DFT results

Calculations on InSmLa₂SbAs₂ (space group No. 129) with r2SCAN yield a volume of the unit cell of 415.7 Å³ and a number of atoms in the cell of 14.